We ran DFT-r2SCAN on a neutral Mo vacancy in Mo2FeB2 in P4/mbm (Mo-rich) and found that its unrelaxed defect formation energy is 3.40 eV and its change in total magnetic moment is 0.0 Bohr magnetons. We ran r2SCAN+rVV10 on a neutral Ba-site vacancy in BaSb₃ in #12 (barium-rich environment) and found that its unrelaxed defect formation energy is 4.11 eV. When a neutral Rh-site vacancy in Zr₆Rh₇Al₁₆ in #225 (4a position, fractional coordinates 0, 0, 0, rhodium-rich environment) is calculated with DFT-r2SCAN, the unrelaxed defect formation energy is 3.23 eV and the change in total magnetic moment is -0.3 Bohr magnetons. When a neutral Ba-site vacancy in ordered Ba₀.₅Sr₀.₅Zn₂ in #71 (barium-rich environment) is calculated with DFT-r2SCAN, the unrelaxed defect formation energy is 2.60 eV. When a neutral B-site vacancy in Cu₅SnO₄(BO₃)₂ in #14 (4e site (0.32, 0.25, 0.13), under B-rich conditions) is calculated with DFT-r2SCAN, the unrelaxed defect formation energy is 10.07 eV. When a neutral As-site vacancy in Ba₃Zn₂As₄ in #12 (4i, frac. coords. 0.49 0 0.32, μ_As at the As-rich limit) is calculated with r2SCAN+rVV10, the unrelaxed defect formation energy is 2.01 eV and the change in total magnetic moment is 0.0 Bohr magnetons. We ran DFT-r2SCAN on a neutral Hg-site vacancy in rock salt mercury selenide in #225 (mercury-rich environment) (remark: Another defect let the crystal relax to a form that is 8 meV per atom lower, so the crystal may be unstable, though in a metal so small a gain may come from the sampling of k-points) and found that its unrelaxed defect formation energy is 1.51 eV. When a neutral Si-site vacancy in C49 titanium disilicide in #63 (Wyckoff 4c, x = 0, y = 0.44, z = 0.25, silicon-rich) is calculated with DFT-r2SCAN, the unrelaxed defect formation energy is 1.32 eV and the change in total magnetic moment is 0.0 Bohr magnetons. When a neutral Mn vacancy in Ca2MnGaO5 in Ima2 (Mn-rich) is calculated with r2SCAN+U, the unrelaxed defect formation energy is 7.68 eV and the change in total magnetic moment is -7 Bohr magnetons.